Simulation summary

The (01-12) surface of Mo6Co7 (space group R-3m) (ending in Mo2Co2 over Co) was studied in DFT-r2SCAN, where its Δz of surface Mo (positive away from the slab center) equals -0.29 Å and its Δz of surface Co (positive away from the slab center) equals 0.04 Å.
Within DFT-r2SCAN, Sr$_{4}$PdIn (space group C2/c) is found to have an avg. Bader vol. (Sr) of 28.3 Å³, an avg. Bader vol. (Pd) of 45.1 Å³ and an avg. Bader vol. (In) of 73.0 Å³.
Mn substituting for Cu in Y3CuGeSe7 (space group P63) (1 in 4) was studied in DFT (LDA) (remark: doubtful: the moment doesn't fit the electron count, so bands are partly filled on this k-mesh), where its net spin magnetization integrated over the cell equals 4.723 Bohr magnetons and its highest spin moment of any atom equals 4.439 Bohr magnetons.
Ba$_{2}$Cu (space group C2/m) was studied in r2SCAN+rVV10, where its d ln M/d ln V equals -1.67 and its bulk modulus under hydrostatic loading equals 8.4 GPa.